Y₃Pd₂Pt [P2₁/m] was studied in r2SCAN meta-GGA, where its cell volume equals 266.2 Å³ and its number of formula units Z equals 2. HfZn₂ [P6̄2m] was studied in r2SCAN meta-GGA, where its volume of the unit cell equals 146.9 Å³, its number of atoms in the cell equals 9 and its volume per atom equals 16.32 Å³. K₂YScO₄ [C2/m] was studied in r2SCANh, where its unit-cell volume (16 atoms) equals 236.3 Å³ and its volume per atom equals 14.77 Å³. PtPdGe [P4/nmm] was studied in PET-OMat-S (machine-learned potential), where its cell volume equals 95.22 Å³ and its number of formula units Z equals 2. Within DFT (PBEsol), HfZrSn [P6̄2m] is found to have a volume of the unit cell of 197.7 Å³, a number of atoms in the cell of 9 and a volume per atom of 21.97 Å³. Within r2SCAN meta-GGA, Sc₃Mo₂Si₃ [P6₃/mcm] is found to have a volume of the conventional unit cell of 269.1 Å³ and a number of atoms in the cell of 16. V4C3N [Pm-3m] was studied in PET-OMat-S (machine-learned potential), where its unit cell volume equals 71.61 Å³, its number of formula units Z equals 1 and its volume per atom equals 8.951 Å³. Within PET-OMAD-S (machine-learned potential), Sn₃Pb₂Si₃ [P3m1] is found to have a unit cell volume (8 atoms) of 240.6 Å³. Within DFT (PBEsol), Th2N2Se [P-3m1] is found to have a volume of the unit cell of 98.72 Å³ and a number of atoms in the cell of 5. ZrVC₂ [P4/mmm] was studied in DFT (PBEsol), where its cell volume equals 43.29 Å³ and its number of atoms in the cell equals 4. Within r2SCAN+D3(BJ), 4H-SnS2 [P63mc] is found to have a conventional cell volume (Z = 2) of 137.9 Å³. GeScSbSe [P3m1] was studied in r2SCAN+D3(BJ), where its unit cell volume (Z = 1) equals 120.0 Å³. orthorhombic barium metaniobate [C222₁] was studied in HSE06 hybrid DFT, where its cell volume V equals 993.6 Å³ and its number of formula units Z equals 8. CsZnPS₄ [I4̄] was studied in r2SCAN+rVV10, where its unit cell volume (14 atoms) equals 375.3 Å³ and its volume per atom equals 26.81 Å³. AuAg2CuIn [R3m] was studied in DFT (PBEsol), where its unit cell volume (hexagonal axes, Z = 3) equals 253.6 Å³ and its volume per atom equals 16.91 Å³. Within r2SCAN+D3(BJ), HfZr2SSe5 [Cm] is found to have a volume of the conventional unit cell of 450.4 Å³ and a number of formula units Z of 2. TiSnO₄ [Pmma] was studied in MACE-MPA-0 (machine-learned potential), where its unit cell volume equals 328.5 Å³ and its number of atoms in the cell equals 12. AsS5F [P1] was studied in BEEF-vdW (remark: doubtful: it relaxed to a cell whose proportions differ from the given one's by over 8%), where its unit-cell volume (Z = 1) equals 188.5 Å³. Within r2SCAN meta-GGA, Pd₅Sn [Cmmm] is found to have a unit-cell volume (Z = 2) of 187.5 Å³ and a volume per atom of 15.62 Å³. BaSrP₂O₆ [Cm] was studied in r2SCAN meta-GGA, where its unit cell volume equals 311.5 Å³, its number of atoms in the cell equals 20 and its volume per atom equals 15.58 Å³. La₃Cu₂ [I4/mmm] was studied in DFT (PBEsol), where its volume of the conventional unit cell equals 250.5 Å³, its number of atoms in the cell equals 10 and its volume per atom equals 25.05 Å³. Within SevenNet-0 (machine-learned potential), NaLiNb₂O₆ [R3] is found to have a volume of the conventional unit cell (hexagonal axes, 30 atoms) of 360.0 Å³. Within vdW-DF3-opt2, BaGa₂Te₄ [Cccm] is found to have a unit cell volume of 971.8 Å³ and a number of atoms in the cell of 28. Tb₄GaSbS₉ [Aea2] was studied in AM05, where its unit-cell volume equals 2570 Å³, its number of atoms in the cell equals 120 and its volume per atom equals 21.42 Å³.